{"formula": "orthorhombic Mg-Mn-Pt compound Mg5MnPt6", "sg": "Immm", "case": "V_Pt (q = 0) center (next to 7 Mg, 1 Mn and 4 Pt), 24-atom cell, from the pure elements", "xc": "DFT-PBEsol", "defect formation energy [eV]": 2.0}
{"formula": "monoclinic MgV2O6 (magnesium metavanadate)", "sg": "C2/m", "xc": "DFT-r2SCAN", "mean atoms-in-molecules (AIM) charge on Mg [e]": 1.79, "mean atoms-in-molecules (AIM) charge on V [e]": 2.31, "mean atoms-in-molecules (AIM) charge on O [e]": -1.07}
{"formula": "Dion–Jacobson RbSr2Nb3O10", "case": "p-type conduction", "xc": "HSE06 + spin-orbit coupling", "Seebeck coefficient at 900 K and a carrier concentration of 1e+18 cm⁻³ [μV/K]": 831, "Seebeck coefficient at 900 K and a carrier concentration of 1e+19 cm⁻³ [μV/K]": 633, "Seebeck coefficient at 900 K and a carrier concentration of 1e+20 cm⁻³ [μV/K]": 434, "Seebeck coefficient at 900 K and a carrier concentration of 1e+21 cm⁻³ [μV/K]": 233}
{"formula": "monoclinic NaCaSiO3(OH)", "sg": "P2_1", "xc": "DFT-r2SCAN", "rms atomic displacement of sodium per Cartesian direction at 0 K [Å]": 0.072, "rms atomic displacement of calcium per Cartesian direction at 0 K [Å]": 0.047, "rms atomic displacement of hydrogen per Cartesian direction at 0 K [Å]": 0.118, "rms atomic displacement of silicon per Cartesian direction at 0 K [Å]": 0.043, "rms atomic displacement of oxygen per Cartesian direction at 0 K [Å]": 0.060}
{"formula": "monoclinic rubidium silver plutonium bromide (Rb2AgPuBr6)", "sg": "P2_1/c", "xc": "r2SCAN+U", "n(Rb 4p) per atom summed over filled states": 6.0, "centroid of the occupied Rb 4p PDOS (E_VBM = 0) [eV]": -10.07, "n(Ag 4d) per atom summed over filled states": 9.9, "centroid of the occupied Ag 4d PDOS (E_VBM = 0) [eV]": -2.18, "n(Pu 6d) per atom summed over filled states": 1.9, "n(Pu 5f) per atom summed over filled states": 5.3}
{"formula": "rhombohedral barium zirconium oxide (Ba2Zr7O16)", "sg": "R-3", "case": "N_O center, site 18f at 0.01 0.29 0.14, in the growth that favours it most", "xc": "r2SCAN with HSE06 band edges", "remark": "further charges may be stable", "formation energy E_f of the defect with charge +3 for a Fermi level at the top of the valence band [eV]": -2.89, "formation energy E_f of the defect with charge +2 for a Fermi level at the top of the valence band [eV]": -1.88, "formation energy E_f of the defect with charge +1 for a Fermi level at the top of the valence band [eV]": 0.11, "formation energy E_f of the defect with charge 0 for a Fermi level at the top of the valence band [eV]": 2.18, "formation energy E_f of the defect with charge -1 for a Fermi level at the top of the valence band [eV]": 3.97}
{"formula": "hexagonal Ni-Cu compound Ni5Cu", "sg": "P-6m2", "case": "+0.75% biaxial strain in the (0001) plane", "xc": "DFT (LDA)", "magnetic moment [μB/atom]": 0.4}
{"formula": "monoclinic Sr6SeS5", "sg": "C2/m", "case": "Sr_i center", "xc": "r2SCAN+rVV10 with HSE06 band edges", "remark": "further charges may be stable", "no. of unpaired electrons for defect charge +2": 0.00, "no. of unpaired electrons for defect charge +1": 1}